Calculated properties

K3Na3MnCl8 (R-3m) / r2SCAN+U+rVV10 / site moments (Mn): 4.53 μB
PdAuSb2 (P-3m1) / DFT-PBEsol / volume: 21.7 Å³/atom
PbYInBr6 (P-31c) / r2SCAN+rVV10 / electron mass (in the ab plane): 2.0 m_e / electron mass (along c): 1.4 m_e
film of P213 zirconium oxysulfide (110) on R3m barium titanate (11-20) / r2SCAN+rVV10 / work of separation: 1.53 J/m² / shortest distance across: 2.09 Å / interface dipole: 1.93 eV
Ag3MoO3F3 (R3) / DFT-r2SCAN / elastic constant (C15): -3.9 GPa
(001)-oriented Nb6O surface (C2/m), outermost layer 2 Nb, subsurface Nb / DFT-r2SCAN / work function: 4.50 eV
CaB2O4(I) / r2SCAN+U, scaled to measurement / energy of Mn²⁺'s emission from r2SCAN+U: 2.34 eV
Pt2AuZn3 (P4/mmm) / DFT-r2SCAN / shear modulus: 48.3 GPa / Young's modulus: 132 GPa / Poisson ratio: 0.37 / density: 14.8 g/cm³ / hydrostatic bulk modulus: 168 GPa / universal anisotropy index: 0.44
Y3CoAl3Ge2 (P-62m) / DFT-r2SCAN / quadrupole coupling size (Ge): 45.9 MHz / highest NQR line (Ge): 7.65 MHz
Hf3ZnIn2 (P4/mmm) / DFT-r2SCAN / reflectance (450 nm): 46 % / reflectance (550 nm): 46 % / reflectance (633 nm): 48 % / reflectance (650 nm): 48 %
HfPd9Bi2 (P4/mmm) / optB88-vdW / density of states within about 0.4 eV of the Fermi level: 0.508 states/eV per atom
AuAg3 (C2/m), neutral missing Ag atom (v_{Ag}) (next to 8 Ag and 4 Au), 36-atom cell, Ag-rich growth conditions / r2SCAN+SOC (remark: doubtful: it includes the strain energy of another functional's geometry) / defect formation energy: 0.84 eV
Sr2Cu3ZnSb4 (P-4m2) / DFT-r2SCAN / volume: 23.1 Å³/atom
RhPdSn (Pnma) / DFT-r2SCAN / nearest neighbours (Rh–Sn): 2.64 Å / nearest neighbours (Pd–Sn): 2.73 Å
Hf2ZrN2 (R-3m) / DFT-r2SCAN / states at the Fermi level per eV per atom of its element (Hf 5d): 0.41 / states at the Fermi level per eV per atom of its element (Zr 4d): 0.27 / states at the Fermi level per eV per atom of its element (N 2p): 0.080
ordered Mg0.5Cd0.25Zn0.25O (R-3m) / N12 / lowest optical phonon at the zone centre (negative if imaginary): 97.09 cm⁻¹ / mean electronic relative permittivity: 4.143 / long-wavelength refractive index (mean over directions): 2.035
Ca2CoTeO6 (P21/c), ferromagnetically ordered / DFT-r2SCAN (remark: doubtful) / mean electron mass: 4.33 m_e
BaCa2Ga4 (Immm) / DFT-r2SCAN / electrons per atom (filled shells, Ba 5p): 5.9 / band centre from the Fermi level (filled shells, Ba 5p): -13.29 eV / electrons per atom (filled shells, Ga 4s): 1.3 / band centre from the Fermi level (filled shells, Ga 4s): -6.02 eV / electrons per atom (filled shells, Ga 4p): 2.7 / band centre from the Fermi level (filled shells, Ga 4p): -1.74 eV
Cs2Pd3Te4 (Fmmm) / r2SCAN+SOC / valence spin splitting: 0.00 meV / valence spin splitting coefficient α: 0.00 eV Å / conduction spin splitting: 0.00 meV / conduction spin splitting coefficient α: 0.00 eV Å
AgGaTeSe (Cc) / r2SCAN and r2SCAN+rVV10 (remark: signs depend on the cell's orientation) / Pockels coefficient (r42): -5.82 pm/V / Pockels coefficient (r51): 5.68 pm/V / Pockels coefficient (r23): -5.47 pm/V / Pockels coefficient (r13): 5.22 pm/V / Pockels coefficient (r53): 1.94 pm/V / Pockels coefficient (r31): 1.39 pm/V
RbNaMgSb (P4/nmm) / DFT-r2SCAN / energy of formation: -0.52 eV/atom
amorphous Te39Se38Sb23 / r2SCAN+rVV10 (remark: a learned potential made the glass) / harmonic heat capacity (500 K): 0.229 J/(g K) / harmonic heat capacity (600 K): 0.230 J/(g K)
RbMo3Se3 (P63/m), holes in the valence band / r2SCAN+SOC (remark: The undoped crystal's own electrons and holes change the coefficient by 10 μV/K or more up to 10²⁰ per cm³ at 300 K, up to 10²⁰ at 600 K and up to 10²⁰ at 900 K, and the second set's often at heavier doping and lower temperature too. Those values, of which some even have their sign reversed, hang on the gap, and on giving electrons and holes the same relaxation time. r2SCAN can close a real gap. HSE06 gives these bands no gap) / Seebeck coefficient at 300 K (doping 1e+18 per cm³): -1 μV/K / Seebeck coefficient at 300 K (doping 1e+19 per cm³): 4 μV/K
Ba2Mn2Ni4BeSiAs4 (I4/mmm) / DFT-r2SCAN / density: 6.31 g/cm³ / energy above competing phases: 20 meV/atom / cohesive energy: 4.26 eV/atom / states at Fermi level: 0.37 per eV per atom
C10H18N8NiO2 (P-1) / r2SCAN+rVV10 / energy above hull: 242 meV/atom / cohesive energy: 4.43 eV/atom / density: 1.75 g/cm³
Ta2CoIrGe2 (Pm) / DFT-r2SCAN / electron mass (along a): 1.1 m_e / electron mass (along b): 1.6 m_e / electron mass (normal to the ab plane): 11 m_e
Cs2Tl3F5 (C2/m) / DFT-r2SCAN / nearest neighbours (Tl–F): 2.60 Å / nearest neighbours (Cs–F): 3.04 Å
SbAsSe3 (P21/m), holes in the valence band / r2SCAN+SOC (remark: The undoped crystal's own electrons and holes change the coefficient by 10 μV/K or more up to 10¹⁹ per cm³ at 600 K and up to 10²⁰ at 900 K, and the second set's often at heavier doping and lower temperature too. Those values, of which some even have their sign reversed, hang on the gap, and on giving electrons and holes the same relaxation time. r2SCAN usually makes a gap too narrow. HSE06 gives these bands a gap of 0.54 eV) / Seebeck coefficient at 600 K (doping 1e+18 per cm³): -9 μV/K / Seebeck coefficient at 600 K (doping 1e+19 per cm³): 308 μV/K / Seebeck coefficient at 600 K (doping 1e+20 per cm³): 274 μV/K / Seebeck coefficient at 600 K (doping 1e+21 per cm³): 98 μV/K
Y2PdAu3Ga4 (P-4m2) / DFT-PBEsol / bulk modulus: 114 GPa
La3Rh9Sn3Si2 (P-62m) / DFT-r2SCAN / field gradient Vzz (La): 18.8 ×10²¹ V/m² / field gradient's asymmetry (La): 0.24 / quadrupole coupling size (La): 93.5 MHz / highest NQR line (La): 19.9 MHz / field gradient Vzz (Sn): 6.52 ×10²¹ V/m² / field gradient's asymmetry (Sn): 0.15
SrMnTaO5 (C2/c) / DFT-HSE06 / theoretical least direct gap: 2.96 eV / theoretical band gap with spin-orbit coupling: 2.89 eV
TaSi (Pnma), under uniaxial strain of -1% in the [001] direction / SevenNet-0 (machine-learned potential) / lowest optical phonon at the zone centre (negative if imaginary): 47.82 cm⁻¹